| Compound | Space group | Method | Unit-cell volume [Å³] | Number of atoms in the cell | Volume per atom [Å³] |
|---|---|---|---|---|---|
| LuRuSn | P4/nmm | rev-vdW-DF2 | 132.7 | 6 | 22.12 |